{"formula": "Y2HfN2", "sg": "C2/m", "xc": "optB86b-vdW", "DOS within ~0.4 eV of E_F [states/eV per atom]": 0.597}
{"formula": "Y3Ni2B2N3", "sg": "I4/mmm", "xc": "DFT-r2SCAN", "interband part of Im ε(ω) at a photon energy of 0.5 eV": 24, "interband part of Im ε(ω) at a photon energy of 0.75 eV": 15, "interband part of Im ε(ω) at a photon energy of 1 eV": 10, "interband part of Im ε(ω) at a photon energy of 1.25 eV": 7.4, "interband part of Im ε(ω) at a photon energy of 1.5 eV": 5.2, "interband part of Im ε(ω) at a photon energy of 2 eV": 5.6}
{"formula": "Ca1 S1 Sb2 Sr3", "sg": "Immm", "xc": "r²SCAN+rVV10 and r²SCAN", "α_e": 1.85, "electron-polaron binding energy E_b [meV]": 28, "polaron-renormalized electron effective mass [m_0]": 0.45, "α_h": 2.71, "hole polaron binding energy [meV]": 41, "average energy of the polar longitudinal-optic modes [meV]": 15}
{"formula": "Cu3Au(111) bonded to AlF3(10−10) (rhombohedral trifluoride type)", "xc": "r²SCAN+rVV10", "equilibrium interface separation d_eq [Å]": 2.42}
{"formula": "C18H20CuN2O10S2", "sg": "P-1", "xc": "r²SCAN+rVV10 shifted to the HSE06 gap", "long-wavelength index of refraction": 1.72, "high-frequency dielectric constant ε_∞": 2.97, "refractive index at 589 nm": 1.76, "Δn (long-wavelength limit)": 0.338, "Δn(589 nm)": 0.370, "constringence": 30}
{"formula": "Ga3AlSe4 (gallium aluminum selenide)", "sg": "P63mc", "xc": "r²SCAN+rVV10 and r²SCAN", "α_e": 0.516, "electron-polaron binding energy E_b [meV]": 17, "polaron-renormalized electron effective mass [m_0]": 0.56, "α_h": 0.573, "hole polaron binding energy [meV]": 19, "polaron mass for holes [m_0]": 0.45}
{"formula": "amorphous SiO2/largely crystalline HfO2 with a mixed oxide layer of 50% Ge and 50% Tl", "xc": "DFT-r2SCAN", "remark": "a learned potential made the glass", "threshold voltage shift ΔV_th [V]": -0.809, "added stack thickness Δt [Å]": 2.693, "energy per cation with respect to the bulk crystalline oxide [eV]": -0.323}
{"formula": "Y-Rh compound YRh5", "sg": "P6/mmm", "xc": "DFT-r2SCAN", "4d-projected local density of states at the Fermi level per eV per yttrium atom": 0.32, "4d-projected local density of states at the Fermi level per eV per rhodium atom": 1.22}
{"formula": "LaMoO4 (lanthanum molybdenum oxide)", "sg": "Cmcm", "xc": "r²SCAN+U", "net magnetic moment μ [Bohr magnetons per atom]": 0.00}
{"formula": "Sc3Ni2Rh", "sg": "P4/mmm", "xc": "DFT-r2SCAN", "shear modulus [GPa]": 53.9, "elastic modulus [GPa]": 142, "transverse contraction ratio": 0.31, "D_calc [g/cm3]": 6.17, "hydrostatic bulk modulus [GPa]": 127, "Ranganathan–Ostoja-Starzewski anisotropy index": 0.02}
{"formula": "As1 P2 Se3 Y6", "sg": "C2/m", "xc": "DFT-r2SCAN", "maximum ρλ over the transport axes [×10⁻¹⁶ Ω m²]": 29.0}
{"formula": "CdZn4Se4Te", "sg": "R3m", "case": "at 1 GPa", "xc": "DFT-r2SCAN", "remark": "without LO-TO splitting", "highest phonon wavenumber at q = 0 (without LO–TO splitting) [cm^-1]": 238}